Computed values

Crystal & Space group & Theory & Remark & Result \\
\hline
CaCoO7V2 & P21 & r2SCAN & another spin order may be lower & magnetic moment 4.99 μB per formula unit \\
La3RuON4 & P4/mbm & r2SCAN+rVV10 & the magnetic order is undecided & magnetic moment 0.00 μB per formula unit \\
lithium zirconium nitride & P-3m1 & HSE06 & - & total spin moment per formula unit 0.00 μB \\
CaOPb3Se3 & P4/mmm & r2SCAN+rVV10 & - & magnetic moment 0.00 μB/formula unit \\
RbLiBe2F6 & P1 & r2SCAN+rVV10 & - & total spin moment 0.00 μB/formula unit \\
rock salt chromium(III) nitride & - & PBEsol & not the ground state & magnetic moment 1.85 μB/formula unit \\
vanadyl molybdate & P4/n & r2SCAN+rVV10 & in its own antiferromagnetic order & net magnetic moment per formula unit 0.00 μB \\
Al14Ca11O32 & C2 & HSE06 & - & net moment per formula unit 0.00 μB \\